{"formula": "Ti11SiO24", "sg": "C2", "xc": "r2SCAN+U", "mass density [g/cm^3]": 3.86, "decomposition energy (negative if stable) [meV per atom]": 30}
{"formula": "CrSi2-type niobium digermanide", "xc": "DFT (r2SCAN)", "mass density [g/cm^3]": 8.15, "decomposition energy (negative if stable) [meV per atom]": -35, "cohesive energy [eV/atom]": 5.05, "total DOS at the Fermi energy [per eV per atom]": 0.47, "lab value": "density = 8.295 g/cm³ (CrSi2 type, X-ray density)"}